Simulation summary

BaLa2S4 [I-42d] was studied in HSE06, where its magnetic moment equals 0.00 μB/formula unit. Within HSE06, HgSi2O4 [P3m1] is found to have a magnetic moment of 0.00 μB/formula unit. PrPd2O4 [I41/a] was studied in r2SCAN (remark: 4f moments left out; the magnetic order is undecided), where its magnetic moment equals 0.31 μB/formula unit. Lu5La3O12 [Pm] was studied in PBE, where its magnetic moment equals 0.00 μB/formula unit.